Computed values

Formula; Space group; Case; Method; Lowest zone-center optical phonon frequency (negative if imaginary) [cm-1]
rhombohedral As₄B₅P; #160; -; SevenNet-l3i5 (machine-learned potential); 74.97
tetragonal NNbO₂Sr; #108; -; DFT-r2SCAN; 76.89
tetragonal Ag₂HgI₄ (silver tetraiodomercurate); #111; -; DFT-PBEsol; 24.94
Sn5Ge2Si3; Imm2; -1.6% biaxial strain in the (100) plane; DFT-PBEsol; 25.63
bcc sulfur hexafluoride; #229; at 8 GPa; HSE06+D3; -100.5
cubic La₄O; #221; -; vdW-DF3-opt2; 78.75
monoclinic As₈GeSe₈Sn₇; #3; -; rVV10; 19.74
wurtzite InN; P63mc; -; DFT-PBEsol; 83.57